DFT (r2SCAN) run on tetragonal Co4ScYGe2Si2 (space group P4/mmm) finished: magnetic moment per formula unit = 0.00 μB
DFT (r2SCAN) run on monoclinic Nb5CsO13 (space group P2_1/m) finished: magnetic moment per formula unit = 0.00 μB